compound	space group	case	method	remark	result
SnSb2O6	C2/c	-	mBEEF	-	optical reflectivity at a wavelength of 589 nm 21.92 %; n(589 nm) 2.436; 589 nm extinction coefficient 0.821; n(193 nm) 1.964; 193 nm extinction coefficient 0.996
In2GaAl3As6	C222	-	SOGGA11-X	-	calculated smallest valence-to-conduction band gap at the same k-point 3.188 eV
KPN2	Fd-3m	-	GAM	-	volume 12.9 Å^3/atom
Co2PdSe4	P-1	P-1 order	PBEsol	-	DOS near EF (about ±0.4 eV) 0.655 states/eV per atom; energy relative to the C2/m ordering 14.56 meV atom⁻¹
MgIn2	P2/m	-	r²SCAN	-	number of electrons in occupied 5s states per In atom 1.3; DOS-weighted average of E − EF over occupied In 5s states -5.08 eV; number of electrons in occupied 5p states per In atom 2.3; DOS-weighted average of E − EF over occupied In 5p states -3.32 eV
CdZn3Se4	P-4m2	Zn vacancy, 2f site at (0.5, 0.5, 0.26)	r2SCAN+rVV10 with HSE06 band edges	further charges may be stable	E_ZPL (electron capture, initial charge -1) 1.24 eV
Au4Cd	I4/m	-	r2SCAN, harmonic	-	ω_max (r2SCAN) 144 cm^-1; lowest r2SCAN phonon frequency at zone-boundary points q = G/2 (negative if imaginary) 35 cm^-1; r2SCAN ratio of the top to the bottom of the first phonon gap (1 if gapless) 1; RMS displacement of Au along one axis at 0 K (r2SCAN) 0.03736 Å; average vibrational frequency of Au (r2SCAN) 74 cm^-1; r²SCAN average force constant of gold 75 N/m
Ti6TaZn5	Immm	-	r²SCAN	metallic, and in good metals electrons carry most of the heat	Pugh ratio (K/G) 2.61; longitudinal speed of sound 5.16 km/s; vt 2.60 km/s; average sound velocity 2.91 km/s; Debye temperature θD 346 K; κ_min 0.92 W m-1 K-1
LaRh6Ge4	P-6m2	-	r²SCAN	-	electrical resistivity due to phonon scattering at 300 K in the direction of highest conductivity (r²SCAN plus any spin-orbit coupling correction) 22.96 μΩ-cm
Li2CaMnCl8	P-1	-	r2SCAN+U+rVV10 shifted to the HSE06 gap	-	calculated energy difference ΔE (absorption onset minus band gap) 0.11 eV; absorption threshold for vertical transitions at α = 10 μm⁻¹ 2.36 eV; α_dir(589 nm) 8.3 per μm; η_max of an ideal 0.5 μm thick solar cell (direct transitions only) 25.8 %
chalcopyrite ZnSnSb2(110)/chalcopyrite AgAlTe2(110) interface	-	-	HSE06	not checked against measurements	hole barrier from ZnSnSb2 into AgAlTe2 0.89 eV; electron barrier from AgAlTe2 into ZnSnSb2 -0.71 eV
Cu2MnTeO6	R3	-	r2SCAN+U	-	theoretical density 6.15 g/cm³
V2O3F	Cmcm	-	r2SCAN+U	-	formation energy -2.67 eV per atom
C9H18N2O2	P-1	-	HSE06	-	calculated band-gap energy 5.68 eV
YbNi4Tl	F-43m	-	r²SCAN	-	smallest nickel–nickel separation d_min 2.46 Å; minimum Ni–Tl interatomic distance 2.90 Å; minimum Yb–Ni interatomic distance 2.90 Å
Mg2Sc2MoWO8	C2/m	+1.5% uniaxial deformation along [010]	HSE06	not the ground state; doubtful: two programs disagree under PBEsol	maximum spin magnetic moment on a single atom 1.696 μB; strain energy Es 1.789 meV atom⁻¹
Pt2CdZn	P4/mmm	-	HSE06	-	calculated band-gap energy 0.00 eV
BaSrPb	Pnma	-	r²SCAN	-	number of electrons in occupied 5p states per Ba atom 6.0; occupied Ba 5p band centre relative to the VBM -14.29 eV; number of electrons in occupied 6s states per Pb atom 1.8; occupied Pb 6s band centre relative to the VBM -7.79 eV; number of electrons in occupied 6p states per Pb atom 4.4; occupied Pb 6p band centre relative to the VBM -0.91 eV
Pd5Te	C2/m	-	r²SCAN	-	average interband ε₂ between 800 and 2500 nm 48
CoPt6Cu	Fm-3m	-	r²SCAN	-	minimum Co–Pt interatomic distance 2.73 Å; minimum Pt–Cu interatomic distance 2.73 Å
BaRu3O9	P21/m	(11-1) face	r²SCAN	-	work function φ 5.80 eV
TmAcSc2O6	Pmc21	-	r²SCAN	4f moments left out	net spin moment 0.00 μ_B/atom
Zn2TeSe	R3m	Se-site F, at the allowed chemical potentials that minimize its formation energy	r2SCAN+rVV10 with HSE06 band edges	-	formation energy at the VBM for charge state +1 0.62 eV; formation energy at the VBM for charge state -1 2.88 eV
Na2Au3TlAs2	R-3m	-	r²SCAN	-	Na-site Vzz 0.01 ×10²¹ V/m²; EFG asymmetry (Tl) 0.00; EFG asymmetry (As) 0.00